Calculated properties

r2SCAN+rVV10 predicts that CsRb4K3I8 (space group No. 166) has a vibrational entropy at 50 K of 245 J/(mol K), a vibrational entropy at 100 K of 477 J/(mol K), a vibrational entropy at 200 K of 741 J/(mol K), a vibrational entropy at 298 K of 899 J/(mol K), a vibrational entropy at 600 K of 1176 J/(mol K) and a vibrational entropy at 1000 K of 1379 J/(mol K).
r2SCAN+rVV10 gives C12H16MgO8 (space group No. 14) a vibrational entropy at 50 K of 33 J/(mol K), a vibrational entropy at 100 K of 107 J/(mol K), a vibrational entropy at 200 K of 255 J/(mol K), a vibrational entropy at 298 K of 381 J/(mol K), a vibrational entropy at 600 K of 703 J/(mol K) and a vibrational entropy at 1000 K of 1036 J/(mol K).